DFT results

| compound | functional | remark | work of separation [J/m²] |
|---|---|---|---|
| rhombohedral BaGeF6(11-20) with a face-centered cubic Al(111) overlayer | r2SCAN+rVV10 | this method failed a lab check: work of separation | 0.28 |